DFT results

| Compound | Space group | Case | Functional | Remark | Sommerfeld coefficient [mJ/(mol K²)] | measured |
|---|---|---|---|---|---|---|
| YNiSn2 | Cmcm | - | PBEsol+DMFT | - | 4.792 | - |
| tetragonal Zr$_4$FePd | P4/mmm, tetragonal | - | PBEsol+DMFT | - | 22.638 | - |
| A15 V3Au | Pm-3n | - | PBEsol+DMFT | - | 38.348 | - |
| tetragonal WFeIr$_2$ | I4/mmm, tetragonal | - | PBEsol+DMFT | - | 25.488 | - |
| cubic TaIrCo$_4$ | F-43m, cubic | -1.5% (001) biaxial strain | PBEsol+DMFT | - | 69.48 | - |
| YCr2Si2 | I4/mmm | - | PBEsol+DMFT | - | 48.410 | - |
| WFeCoSi | F-43m | - | PBEsol+DMFT | - | 45.80 | - |
| trigonal Co$_5$Pd | P-3m1, trigonal | at 15 GPa | PBEsol+DMFT | - | 75.36 | - |
| orthorhombic HfZrTiAlN | Amm2, orthorhombic | superlattice with a 1 + 1 repeat | PBEsol+DMFT | - | 6.935 | - |
| PdCuTe4 | P2/m | - | PBEsol+DMFT | - | 7.656 | - |
| cubic IrNi$_7$ | Fm-3m, cubic | - | PBEsol+DMFT | doubtful: differences from other cells or methods may come from unequal k-meshes, smearings or other settings | 91.84 | - |
| tetragonal PtNi$_6$Au | P4/mmm, tetragonal | under biaxial strain of -2.25% in the (001) plane, other dimensions fixed | PBEsol+DMFT | - | 87.76 | - |
| tetragonal Ru$_6$CoNi$_3$ | P4mm, tetragonal | - | PBEsol+DMFT | - | 48.30 | - |
| monoclinic MnNiSi | Cm, monoclinic | - | PBEsol+DMFT | - | 15.771 | - |
| orthorhombic TiWMoCo$_5$ | Amm2, orthorhombic | - | PBEsol+DMFT | - | 31.928 | - |
| orthorhombic VMo$_2$TaS$_8$ | Pmm2, orthorhombic | [010]–[100] shear strain: +4.5% | PBEsol+DMFT | - | 13.33 | - |
| tetragonal Mn$_2$FeCoC$_4$ | I-4, tetragonal | uniaxial ε_[001] = -3.6%, ε$_⊥$ = 0 | PBEsol+DMFT | - | 26.304 | - |
| hexagonal vanadium(IV) telluride (VTe$_2$) | P-6m2, hexagonal | - | PBEsol+DMFT | - | 20.847 | - |
| FeIr7 | Fm-3m | - | PBEsol+DMFT | not the ground state | 30.168 | - |
| orthorhombic ZrNbFe$_2$P$_2$ | Pmn2$_1$, orthorhombic | [001]–[010] shear strain: +4.5% | PBEsol+DMFT | - | 10.398 | - |
| monoclinic Au$_2$AgNiIn$_2$ | C2, monoclinic | +2% (010) biaxial strain | PBEsol+DMFT | - | 7.962 | - |
| orthorhombic Ni$_3$Cu(100) surface | Imm2, orthorhombic | thickness t = 4.9 Å | PBEsol+DMFT | - | 104.88 | - |
| paramontroseite VO2 | Pnma | -1.2% biaxial strain in the (010) plane | PBEsol+DMFT | - | 25.962 | - |
| tetragonal Ta$_2$VFe(110) surface | P4/mmm, tetragonal | thickness t = 4.3 Å | PBEsol+DMFT | - | 19.388 | - |
| hexagonal SrRuGe$_3$ | P6$_3$/mmc, hexagonal | - | PBEsol+DMFT | - | 2.235 | - |
| NbO | Pm-3m | - | PBEsol+DMFT | - | 2.722 | Sommerfeld coefficient = 2.48 mJ/(mol K²) (ordered defect NaCl) |
| hexagonal Nb$_3$W$_3$Ge$_2$Si | P-62m, hexagonal | - | PBEsol+DMFT | - | 7.569 | - |
| monoclinic Hf$_2$NbC$_3$ | C2/m, monoclinic | - | PBEsol+DMFT | - | 3.822 | - |
| cubic Ni$_3$AuC | Pm-3m, cubic | fixed Ni$_3$AuO cell | PBEsol+DMFT | - | 38.480 | - |
| orthorhombic PdAgCuO$_4$ | Imma, orthorhombic | - | PBEsol+DMFT | - | 18.515 | - |
| SrCuO6I | P-31m | - | PBEsol+DMFT | - | 19.953 | - |
| B2 VFe | - | - | PBEsol+DMFT | - | 25.08 | - |